Calculated properties

When SnPb₄STe₄ (R3m) is calculated with DFT (LDA), the unit cell volume (hexagonal axes) is 925.1 Å³ and the number of atoms in the cell is 30. When TaVN (P4/nmm) is calculated with DFT (r2SCAN), the unit-cell volume is 69.48 Å³ and the number of atoms in the cell is 6. We ran DFT (PBEsol) on BiVO₃ (P4mm) and found that its unit cell volume (Z = 1) is 60.50 Å³ and its volume per atom is 12.10 Å³. We ran MACE-MPA-0 (machine-learned potential) on ScWN₃ (C2/m) (remark: doubtful: it relaxed to a cell whose proportions differ from the given one's by over 8%) and found that its unit cell volume is 265.7 Å³, its number of formula units Z is 4 and its volume per atom is 13.29 Å³. We ran vdW-DF2 on orthorhombic lanthanum scandate and found that its cell volume V is 283.4 Å³ and its number of atoms in the cell is 20. When MgSi2C2 (R-3m) is calculated with DFT (r2SCAN), the volume of the unit cell (hexagonal axes, Z = 3) is 168.9 Å³ and the volume per atom is 11.26 Å³. When CaMg14Ti (P-6m2) is calculated with DFT (r2SCAN), the cell volume V (Z = 1) is 373.1 Å³. When Mn₂FeSn₃ (Cmmm) is calculated with DFT (LDA), the unit-cell volume (12 atoms) is 204.5 Å³. When KMnOCl₂ (I4/mcm) is calculated with r2SCAN+U, the conventional cell volume (20 atoms) is 390.6 Å³. We ran DFT (r2SCAN) on Hf2ZrIrN (Cmcm) and found that its volume of the unit cell is 330.4 Å³ and its number of atoms in the cell is 20. When SbBiO₄ (Cmcm) is calculated with DFT (PBEsol), the unit cell volume is 347.0 Å³ and the number of formula units Z is 4. We ran PET-OMat-S (machine-learned potential) on Na₄MgZnCl₄Br₄ (Immm) and found that its unit cell volume is 746.3 Å³, its number of formula units Z is 2 and its volume per atom is 26.65 Å³. We ran PBE+D3(BJ) on In4Ga2TeSe5 (Cm) and found that its unit cell volume is 681.0 Å³ and its number of formula units Z is 2. When Ba₂GaTaO₆ (Fm3̄m) is calculated with DFT (r2SCAN), the cell volume (Z = 4) is 525.7 Å³ and the volume per atom is 13.14 Å³. When Ba₂IrPtAl₄ (Amm2) is calculated with DFT (r2SCAN), the conventional cell volume is 388.5 Å³ and the number of formula units Z is 2. When α-iron oxyhydroxide is calculated with r2SCAN+U, the unit cell volume is 139.5 Å³, the number of atoms in the cell is 16 and the volume per atom is 8.720 Å³. When V₃C₂ (Cmcm) is calculated with HISS, the volume of the conventional unit cell (Z = 4) is 186.9 Å³ and the volume per atom is 9.345 Å³. We ran hybrid DFT (HSE06) on Y₂As (P4/nmm) and found that its cell volume V is 148.3 Å³ and its number of atoms in the cell is 6. When Ta₅Mn₄Fe (P4/mmm) is calculated with DFT (r2SCAN), the conventional cell volume is 141.4 Å³, the number of atoms in the cell is 10 and the volume per atom is 14.14 Å³. When GaB₂PAs₂ (P3m1) is calculated with optB88-vdW, the unit cell volume is 96.95 Å³ and the number of atoms in the cell is 6. We ran DFT (r2SCAN) on K3SrO (Cmcm) and found that its volume of the unit cell is 2126 Å³, its number of atoms in the cell is 40 and its volume per atom is 53.14 Å³. We ran DFT (PBEsol) on Nb₃Cu₂AuZn₆ (Cmmm) and found that its cell volume V is 346.9 Å³ and its number of formula units Z is 2. When thallium fluoride (TlF) (Imm2) is calculated with r2SCAN+rVV10, the conventional cell volume (Z = 10) is 409.6 Å³ and the volume per atom is 20.48 Å³. When DyCo₂NiB₂ (Cmmm) is calculated with DFT (r2SCAN), the unit-cell volume is 129.6 Å³ and the number of atoms in the cell is 12. We ran DFT (PBEsol) on Au₃Si₄P₄H (R3m) and found that its cell volume (hexagonal axes) is 715.0 Å³ and its number of atoms in the cell is 36. We ran DFT (r2SCAN) on chalcopyrite zinc tin antimonide and found that its cell volume V (16 atoms) is 504.8 Å³. When cesium calcium bromide (CsCaBr₃) (P6₃/mmc) is calculated with DFT (r2SCAN), the conventional cell volume is 379.8 Å³, the number of formula units Z is 2 and the volume per atom is 37.98 Å³. We ran PET-OMAD-S (machine-learned potential) on TaV₂N₃ (P31m) and found that its volume of the unit cell is 134.2 Å³, its number of atoms in the cell is 12 and its volume per atom is 11.18 Å³. When LaAuCu₄ (F4̄3m) is calculated with DFT (PBEsol), the cell volume V (24 atoms) is 369.0 Å³ and the volume per atom is 15.38 Å³. When ScGeS (P4/nmm) is calculated with AM05+U, the unit cell volume (6 atoms) is 105.9 Å³. When LiAg₂Ge (Fm3̄m) is calculated with MACE-MPA-0 (machine-learned potential), the cell volume is 264.2 Å³ and the number of formula units Z is 4. We ran r2SCAN+rVV10 on KCa₂Cd₂P₃ (R3̄m) and found that its unit cell volume (hexagonal axes) is 591.4 Å³, its number of atoms in the cell is 24 and its volume per atom is 24.64 Å³.